r²SCAN+rVV10 gives cubic C14H24Cl12MnN8Nb6 (No. 225) a vibrational entropy S_vib at T = 50 K of 110 J/(mol K), a vibrational entropy S_vib at T = 100 K of 325 J/(mol K), a vibrational entropy S_vib at T = 200 K of 754 J/(mol K), a vibrational entropy S_vib at T = 298 K of 1086 J/(mol K), a vibrational entropy S_vib at T = 600 K of 1807 J/(mol K) and a vibrational entropy S_vib at T = 1000 K of 2438 J/(mol K).
PBEsol+DMFT gives LaV2 (P6/mmm) (remark: not the ground state) a γ of 18.444 mJ/(mol K²).
r²SCAN+U gives tetragonal SrAmVO4 (strontium americium vanadium oxide) (No. 107) a hull distance of 6 meV/atom, a DOS(E_F) of 0.59 per eV per atom, a bare electronic specific heat coefficient γ of 9.73 mJ/(mol K²), a ρ of 8.09 g/cm^3 and a formation energy per atom including spin-orbit coupling of -3.011 eV atom⁻¹.
r²SCAN+rVV10 gives amorphous Hf62La30Ta8 oxide (remark: a learned potential made the glass) a vibrational entropy S_vib at 300 K of 2.66 k_B per atom and a zero-point energy (ZPE) of 62.8 meV/atom.
PBEsol+DMFT predicts that cubic W-V compound W3V (No. 225) has a γ of 4.472 mJ/(mol K²).
r2SCAN meta-GGA predicts that hexagonal Co6Sn4B (cobalt tin boride) (No. 194) has a hull distance of 71 meV/atom, an E_coh of 4.31 eV atom⁻¹, a DOS(E_F) of 0.37 per eV per atom, a bare electronic specific heat coefficient γ of 9.5 mJ/(mol K²), a ρ of 8.82 g/cm^3 and a formation energy per atom including spin-orbit coupling of 0.020 eV atom⁻¹.
r2SCAN meta-GGA predicts that tetragonal Ca-Y-Mg compound CaYMg2 (No. 123) has a hull distance of 13 meV/atom, an E_coh of 2.50 eV atom⁻¹, a DOS(E_F) of 0.69 per eV per atom, a bare electronic specific heat coefficient γ of 6.48 mJ/(mol K²) and a ρ of 2.51 g/cm^3.
r2SCAN meta-GGA gives Zn-doped Cu3Sn (Zn on 9/30 Cu sites) (remark: it fails the test of stability) a relative volume change upon formation from the pure elements of -5.65 %, an energy of formation ΔE_f of 0.0330 eV/atom and a signed distance to the convex hull of competing phases (negative if stable) of 0.1076 eV/atom.
r2SCAN meta-GGA predicts that amorphous W51Y20Zr17Al12 (remark: a learned potential made the glass) has a vibrational entropy S_vib at 300 K of 4.52 k_B per atom and a zero-point energy (ZPE) of 27.3 meV/atom.
r2SCAN meta-GGA gives orthorhombic Sr-Pd-Ga compound Sr2Pd5Ga5 (No. 47) a hull distance of 84 meV/atom, an E_coh of 3.87 eV atom⁻¹, a DOS(E_F) of 0.43 per eV per atom, a bare electronic specific heat coefficient γ of 12.2 mJ/(mol K²) and a ρ of 7.84 g/cm^3.
PBEsol+DMFT gives tetragonal Co-Pd-Zn compound CoPd2Zn (No. 99) (+1.5% biaxial strain in the (001) plane, other dimensions held) a γ of 45.72 mJ/(mol K²).
r2SCAN meta-GGA predicts that tetragonal ZrVSi (zirconium vanadium silicide) (No. 129) has a heat capacity C_v at 50 K of 8.1 J/(mol K), a heat capacity C_v at 100 K of 30.6 J/(mol K), a heat capacity C_v at 200 K of 56.4 J/(mol K), a heat capacity C_v at 298 K of 65.4 J/(mol K), a heat capacity C_v at 600 K of 72.3 J/(mol K) and a heat capacity C_v at 1000 K of 73.8 J/(mol K).
r2SCAN meta-GGA predicts that hexagonal La-Ag-Al compound LaAg2Al (No. 194) has a hull distance of 73 meV/atom, an E_coh of 3.61 eV atom⁻¹, a DOS(E_F) of 1.01 per eV per atom, a bare electronic specific heat coefficient γ of 9.56 mJ/(mol K²) and a ρ of 6.88 g/cm^3.
r2SCAN meta-GGA predicts that Ti4GaAlO2 (P-6m2) has a hull distance of 86 meV/atom, an E_coh of 5.45 eV atom⁻¹, a DOS(E_F) of 0.63 per eV per atom, a bare electronic specific heat coefficient γ of 11.84 mJ/(mol K²) and a ρ of 5.21 g/cm^3.
r²SCAN+rVV10 predicts that rhombohedral BaRh2Sb (barium rhodium antimonide) (No. 166) has a hull distance of 81 meV/atom, an E_coh of 4.77 eV atom⁻¹, a DOS(E_F) of 0.42 per eV per atom, a bare electronic specific heat coefficient γ of 3.92 mJ/(mol K²), a ρ of 7.95 g/cm^3 and a formation energy per atom including spin-orbit coupling of -0.600 eV atom⁻¹.
PET-MAD, harmonic, on a structure that the potential relaxed and DFT didn't predicts that Sc2Ge5 (Pmmn) has a MLIP ratio of the top to the bottom of the first phonon gap (1 if gapless) of 1, a ZPE (MLIP) of 30.0 meV/atom and a vibrational entropy at 298 K from a machine-learning potential of 235.9 J/(mol K).
PBEsol+DMFT predicts that tetragonal YMn2B2 (yttrium manganese boride) (No. 139) has a γ of 32.340 mJ/(mol K²).
r2SCAN meta-GGA predicts that orthorhombic Zr5Si2Se2 (No. 64) has a hull distance of 50 meV/atom, an E_coh of 5.92 eV atom⁻¹, a DOS(E_F) of 0.39 per eV per atom, a bare electronic specific heat coefficient γ of 8.37 mJ/(mol K²) and a ρ of 6.47 g/cm^3.
r2SCAN meta-GGA gives Sc2AgAuSn2 (Pm) a hull distance of 13 meV/atom, an E_coh of 4.14 eV atom⁻¹, a DOS(E_F) of 0.05 per eV per atom, a bare electronic specific heat coefficient γ of 0.78 mJ/(mol K²), a ρ of 7.74 g/cm^3 and a formation energy per atom including spin-orbit coupling of -0.679 eV atom⁻¹.
PBEsol+DMFT gives D019 WCo3 (-1.5% biaxial strain in the (10-10) plane) a γ of 17.900 mJ/(mol K²).
r2SCAN meta-GGA gives orthorhombic Pd8CuSi2 (palladium copper silicide) (No. 71) a hull distance of 59 meV/atom, an E_coh of 4.59 eV atom⁻¹, a DOS(E_F) of 0.37 per eV per atom, a bare electronic specific heat coefficient γ of 9.6 mJ/(mol K²) and a ρ of 10.25 g/cm^3.
r2SCAN meta-GGA predicts that orthorhombic GeSi7 (No. 25) has a lowest zone-center optical phonon frequency (negative if imaginary) of 112.4 1/cm, an α_V/3 (300 K) of 3.160 ×10⁻⁶ K⁻¹, an overall Grueneisen parameter (T = 300 K) of 0.546, a heat capacity C_p at 300 K of 161.44 J/(mol K) and a third-law entropy at 298.15 K of 160.16 J/(mol K).
r2SCAN meta-GGA gives monoclinic Sr-Pd-Pt compound Sr2Pd2Pt (No. 15) a hull distance of 65 meV/atom, an E_coh of 4.19 eV atom⁻¹, a DOS(E_F) of 0.31 per eV per atom, a bare electronic specific heat coefficient γ of 3.65 mJ/(mol K²), a ρ of 8.41 g/cm^3 and a formation energy per atom including spin-orbit coupling of -0.673 eV atom⁻¹.
r2SCAN meta-GGA predicts that cubic Ho-Pt compound HoPt3 (No. 221) (remark: 4f levels left out) has a hull distance of 0.0 meV/atom, a DOS(E_F) of 0.72 per eV per atom, a bare electronic specific heat coefficient γ of 6.76 mJ/(mol K²), a ρ of 18.39 g/cm^3 and a formation energy per atom including spin-orbit coupling of -1.100 eV atom⁻¹.
r²SCAN+rVV10 gives tetragonal CsMnP (cesium manganese phosphide) (No. 129) a heat capacity C_v at 50 K of 27.0 J/(mol K), a heat capacity C_v at 100 K of 48.9 J/(mol K), a heat capacity C_v at 200 K of 65.7 J/(mol K), a heat capacity C_v at 298 K of 70.5 J/(mol K), a heat capacity C_v at 600 K of 73.8 J/(mol K) and a heat capacity C_v at 1000 K of 74.4 J/(mol K).
r²SCAN+rVV10 predicts that monoclinic Ba-Pd-Cu compound Ba12Pd5Cu (No. 12) has a hull distance of 20 meV/atom, an E_coh of 3.28 eV atom⁻¹, a DOS(E_F) of 0.59 per eV per atom, a bare electronic specific heat coefficient γ of 25.0 mJ/(mol K²) and a ρ of 4.57 g/cm^3.
r2SCAN meta-GGA predicts that rhombohedral Sr-Pd-In compound Sr2Pd3In (No. 166) has a hull distance of 20 meV/atom, an E_coh of 3.73 eV atom⁻¹, a DOS(E_F) of 0.43 per eV per atom, a bare electronic specific heat coefficient γ of 6.12 mJ/(mol K²) and a ρ of 7.69 g/cm^3.
r2SCAN meta-GGA predicts that hexagonal Mg-Ir-Ag-In compound Mg3IrAg2In3 (No. 189) has a hull distance of 34 meV/atom, an E_coh of 3.02 eV atom⁻¹, a DOS(E_F) of 0.29 per eV per atom, a bare electronic specific heat coefficient γ of 6.03 mJ/(mol K²), a ρ of 7.87 g/cm^3 and a formation energy per atom including spin-orbit coupling of -0.216 eV atom⁻¹.
r2SCAN meta-GGA predicts that TiV3O8 (Cm) has a hull distance of 19 meV/atom, an E_coh of 6.24 eV atom⁻¹, a DOS(E_F) of 0.12 per eV per atom, a bare electronic specific heat coefficient γ of 3.5 mJ/(mol K²) and a ρ of 3.99 g/cm^3.
r2SCAN meta-GGA gives tetragonal Ba-Ag-Ga-Sn compound Ba2Ag4Ga3Sn (No. 115) a hull distance of 72 meV/atom, an E_coh of 3.05 eV atom⁻¹, a DOS(E_F) of 0.58 per eV per atom, a bare electronic specific heat coefficient γ of 13.7 mJ/(mol K²), a ρ of 7.07 g/cm^3 and a formation energy per atom including spin-orbit coupling of -0.321 eV atom⁻¹.
r2SCAN meta-GGA gives Pt3ScO6 (Cmmm) a hull distance of 108 meV/atom, an E_coh of 5.14 eV atom⁻¹, a DOS(E_F) of 0.26 per eV per atom, a bare electronic specific heat coefficient γ of 6.1 mJ/(mol K²), a ρ of 10.35 g/cm^3 and a formation energy per atom including spin-orbit coupling of -1.334 eV atom⁻¹.
r²SCAN+rVV10 predicts that rhombohedral La5BiAs4 (lanthanum bismuth arsenide) (No. 166) has a hull distance of 14 meV/atom, an E_coh of 5.31 eV atom⁻¹, a DOS(E_F) of 0.12 per eV per atom, a bare electronic specific heat coefficient γ of 2.9 mJ/(mol K²), a ρ of 6.51 g/cm^3 and a formation energy per atom including spin-orbit coupling of -1.719 eV atom⁻¹.